DFT results

With DFT (PBEsol), we obtain for VRu3Ge2 in P4/mmm a volume of the conventional unit cell (6 atoms) of 80.18 Å³.

With DFT (r2SCAN), we obtain for monoclinic Bi2MgSnO6 in P21/c, No. 14 a volume of the conventional unit cell of 255.4 Å³ and a number of atoms in the cell of 20.

With DFT (r2SCAN), we obtain for CuZnSe2 in I-42d a volume of the conventional unit cell (Z = 4) of 342.7 Å³.

Calculations on monoclinic Al(SeO4)F in C2/c, No. 15 with hybrid DFT (HSE06) yield a volume of the conventional unit cell (28 atoms) of 339.4 Å³ and a volume per atom of 12.12 Å³.